Computed values

formula	symmetry	case	theory	(S²σ/τ)_max at room temperature [×10¹⁰ W/(m K² s)]	(S²σ/τ)_max at T = 600 K [×10¹⁰ W/(m K² s)]	(S²σ/τ)_max at T = 900 K [×10¹⁰ W/(m K² s)]
TiSnGeO6	P-31c, #163	negative charge carriers (e⁻)	r²SCAN + spin-orbit coupling	8.1	21	32
AgMg2GaTe4	I-42m	electrons	HSE06 + spin-orbit coupling	5.4	16	29
Li2SnSe3	Cc, #9	mobile holes (h⁺)	HSE06 + spin-orbit coupling	4.9	14	21
Cu2GaAlS4	I-42m, #121	negative charge carriers (e⁻)	HSE06 + spin-orbit coupling	3.7	14	29